{"compound": "ZrMg6Sc", "space_group": "P4/mmm, tetragonal", "method": "DFT-r2SCAN", "unit cell volume (Z = 1) [Å³]": 180.0}
{"compound": "SnGaSr", "space_group": "P6_3mc, hexagonal", "method": "DFT (LDA)", "unit cell volume (Z = 2) [Å³]": 160.6}
{"compound": "SnFe2Rb2Si5O16", "space_group": "P1, triclinic", "method": "r2SCAN+U", "unit cell volume [Å³]": 411.1, "number of atoms in the cell": 26}
{"compound": "cubic sodium tantalate", "space_group": "Pm-3m, cubic", "method": "DFT-PBEsol", "unit-cell volume [Å³]": 61.60, "number of atoms in the cell": 5}
{"compound": "AlSrSiN3", "space_group": "P2_1, monoclinic", "method": "r2SCAN+rVV10", "unit cell volume (12 atoms) [Å³]": 145.8}
{"compound": "MgLi2SiS4", "space_group": "Pmn21", "method": "DFT-PBE", "unit cell volume (Z = 2) [Å³]": 328.1, "volume per atom [Å³]": 20.50}
{"compound": "Rb2SICl3Br2", "space_group": "Fmm2, orthorhombic", "method": "DFT (LDA)", "unit cell volume [Å³]": 1015, "number of formula units Z": 4}
{"compound": "HgMg5O6", "space_group": "C2/m, monoclinic", "method": "DFT-PBE", "cell volume (Z = 2) [Å³]": 253.9}